DFT results

KPH [P1, #1] by PBEsol -> electron band mass 0.48 m_e
Hf₃TiS₈ [R3̄m, #166] by BEEF-vdW -> electron band mass 0.70 m_e
RaClF [P4/nmm] by r²SCAN+rVV10 -> electron band mass 0.54 m_e
CaTmCuSe2S [Cmcm] by r2SCAN -> electron band mass 0.61 m_e
C₁₀H₂₂MnN₄O₁₆P₄ [P1̄, #2] by HSEsol (remark: doubtful) -> electron band mass 6.73 m_e
InBiSSe₂ [P3m1, #156] by MN15-L -> electron band mass 0.31 m_e
Na₂ICl [R3̄m, #166] by r²SCAN+rVV10 -> electron band mass 0.38 m_e
Cu₂InAlSeS₃ [P1, #1] by r²SCAN+D3(BJ)-ATM -> electron band mass 0.18 m_e
Ga₇P₆Sb [Cm, #8] by PBEsol -> electron band mass 0.28 m_e
K₃Sr₃P₂Sb [P6̄2m, #189] by mBEEF -> electron band mass 0.21 m_e
Cd₂BiPO₆ [Cmc2₁, #36] by LDA -> electron band mass 1.01 m_e
Na₂TlRhO₄ [P2/m, #10] by r2SCAN -> electron band mass 0.62 m_e
Ba₄FeTa₁₀O₃₀ [Imm2, #44] by r²SCAN+U -> electron band mass 0.62 m_e
CsSrGaF6 [P312] by r2SCAN -> electron band mass 0.59 m_e
Ca₂MnGeO₆ [P2₁/c, #14] by r²SCAN+U -> electron band mass 1.20 m_e
C₅H₈NO₃PS [P2₁/c, #14], under 1.5 GPa pressure by rVV10 (remark: doubtful: two programs disagree under rVV10) -> electron band mass 6.71 m_e
Cd₂Zn₅Te₇ [R3m, #160] by PBEsol -> electron band mass 0.07 m_e
Sc₂Ga₄AlInO₁₂ [C2, #5] by PBEsol -> electron band mass 0.34 m_e
Zn2MnTa2O8 [C2/c] by r²SCAN+U -> electron band mass 4.60 m_e
AgGaP2Se5S [P1] by rVV10 (remark: doubtful: the gap is so narrow that the bands may be inverted) -> electron band mass 0.17 m_e
La₃Tl₃SeS₂Te₃ [Cm, #8] by rVV10 -> electron band mass 0.94 m_e
Lu₃CuO₆ [P1̄, #2], under uniaxial strain of +1.5% in the [010] direction by r2SCAN -> electron band mass 1.69 m_e
Ca2InSbO6 [C2/m] by LDA -> electron band mass 0.38 m_e
Cs3(B12H12)Br [R-3m] by r2SCAN -> electron band mass 0.42 m_e
Ti₂Br₃Cl₃ [Pm, #6] by r²SCAN+U+rVV10 -> electron band mass 10.00 m_e
K₂TeBr₄I₂ [I4/mmm, #139] by PBEsol -> electron band mass 0.30 m_e
K₃CeSb₂S₈ [P2₁/c, #14] by MVS (remark: doubtful) -> electron band mass 3.78 m_e
dimorphite (As₄S₃), (001) plane strained biaxially by -1% by rev-vdW-DF2 -> electron band mass 0.79 m_e
Ca₂ZrTiN₄ [P4mm, #99] by r²SCAN+SOC (remark: doubtful) -> electron band mass 0.37 m_e
MgB₄ [Pnma, #62], (001) plane strained biaxially by +2.4% by r2SCAN -> electron band mass 0.44 m_e
LaLiCdAs₂ [P3m1, #156], +1.5% (0001) biaxial strain, out-of-plane dimension fixed by WC (remark: doubtful) -> electron band mass 0.14 m_e
HgSiSe₃ [P1̄, #2] by r²SCAN+rVV10 -> electron band mass 1.20 m_e